Simulation summary

Crystal & Symmetry & Functional & B$_{0}$ [GPa] \\
\hline
FeNi$_{5}$P & P4/mmm, #123 & DFT (r2SCAN) & 208 \\